DFT results

Calculations on beryllium ferrite [Pnma, #62] with r2SCAN+U yield a MFP above which phonons contribute half of κL at 300 K from the Boltzmann transport equation with r²SCAN+U of 59.6 nm and a r2SCAN+U BTE 4ph share of heat-carrying phonon scattering at T = 300 K of 5.0 %. Calculations on ferberite (FeWO4) [P2/c] with r2SCAN+U yield a MFP above which phonons contribute half of κL at 300 K from the Boltzmann transport equation with r²SCAN+U of 13.6 nm and a r2SCAN+U BTE 4ph share of heat-carrying phonon scattering at T = 300 K of 5.0 %.